compound	space group	case	theory	offset of the empty surface band minimum below the bulk CBM [eV]	tensile surface stress τ averaged over in-plane directions [N/m]
α-FeP4	P21/c	(010) surface, ending in 2 P over Fe, 2 P, 2 P, Fe, 2 P, 2 P and Fe	r²SCAN	0.48	0.9
K₃Zn₂F₇(101) slab	I4/mmm	top layer half a plane of F, then ZnF, F and K	r²SCAN	0.19	0.3